Computed values

Crystal	Symmetry	Case	experiment	Functional	Theoretical band gap [eV]
SiO2	Ibam	-3.6% uniaxial strain along [100]	unstrained SiO2 (phase not stated): band gap 9.0 eV (300 K)	vdW-DF-cx	5.9
Hf2Ti2Se5Te3	Pm	sheet, 1 layer	-	HSE06+D3(BJ)	0.0